compound	symmetry	method	remark	bulk over shear modulus	longitudinal sound speed [km/s]	transverse sound speed [km/s]	mean sound speed [km/s]	Debye temperature [K]	minimum lattice thermal conductivity [W/(m K)]
La2Cu6Si3	P-62m	r2SCAN	metallic, and in good metals electrons carry most of the heat	2.70	4.79	2.38	2.67	308	0.80
antiperovskite Fe3SnN	-	r2SCAN	metallic, and in good metals electrons carry most of the heat	1.80	5.50	3.11	3.46	450	1.2
BaPdIn2Ge	I4mm	r2SCAN	metallic, and in good metals electrons carry most of the heat	2.13	3.72	2.00	2.23	227	0.50
ZnPt3O8	R-3m	r2SCAN+rVV10	metallic, and in good metals electrons carry most of the heat	2.02	3.93	2.15	2.39	315	0.89
ScAlSe3	Pnma	r2SCAN+rVV10	-	1.86	3.89	2.18	2.42	244	0.53
Y5Bi3S	P63/mcm	r2SCAN+rVV10	metallic, and in good metals electrons carry most of the heat	1.65	4.10	2.38	2.64	264	0.56
Y2FeAl4Ge2	I4/mmm	r2SCAN	metallic, and in good metals electrons carry most of the heat	1.41	6.08	3.67	4.06	456	1.1
CuZn5	Cm	r2SCAN	metallic, and in good metals electrons carry most of the heat	1.81	4.83	2.72	3.03	379	1.0
Mg2Rh4InSn	P4/mmm	r2SCAN	metallic, and in good metals electrons carry most of the heat	1.86	5.44	3.04	3.39	404	1.0
YRh4ZnGa2	P4/mmm	r2SCAN	metallic, and in good metals electrons carry most of the heat	2.42	5.24	2.71	3.03	367	0.98
CaInAl	Pnma	r2SCAN	metallic, and in good metals electrons carry most of the heat	1.63	4.69	2.73	3.02	309	0.66
Y2AgSb4	P-4m2	r2SCAN+rVV10	metallic, and in good metals electrons carry most of the heat	2.33	3.99	2.08	2.33	233	0.51
ordered Zr2CoAs0.5P0.5	Pm	r2SCAN	metallic, and in good metals electrons carry most of the heat	1.71	5.99	3.43	3.81	440	1.1
C10H13BiCl2O2	P-1	r2SCAN+rVV10	-	2.52	2.82	1.44	1.61	217	0.65
ScPd6In	P4/mmm	r2SCAN	metallic, and in good metals electrons carry most of the heat	3.13	4.66	2.21	2.49	295	0.80
Ba2In3Ga4Sn	P-4m2	r2SCAN	metallic, and in good metals electrons carry most of the heat	1.96	3.49	1.93	2.15	214	0.46